crystal	space group	system	theory	result
CaLaPtGe$_{2}$	No. 12	neutral Ca vacancy, Ca-rich	r²SCAN	unrelaxed E$_{form}$ 3.37 eV; total magnetic moment change ΔM 0.0 μB
rynersonite (calcium metatantalate)	-	neutral Ta vacancy, Ta-rich	r²SCAN	unrelaxed E$_{form}$ 20.00 eV; total magnetic moment change ΔM 1 μB
Ga$_{8}$BiAs$_{7}$	No. 216	neutral As vacancy, at (0.0, 0.25, 0.25), Wyckoff 24g, in the As-rich regime	r²SCAN	unrelaxed E$_{form}$ 3.64 eV